Calculated properties

At the AMSET without the carriers' screening of phonons (r2SCAN's bands fitted to HSE06's, with spin-orbit coupling) level, AuAsTe (space group C2/c, monoclinic) (temperature: 600, bands: hse06, carriers: holes, doping: 19) shows a polar optical phonon scattering rate of holes in the pure crystal at 600 K of 8.6 per ps and a Seebeck coefficient calculated with AMSET at 600 K and a hole concentration of 10¹⁹ cm⁻³ of 418 μV/K.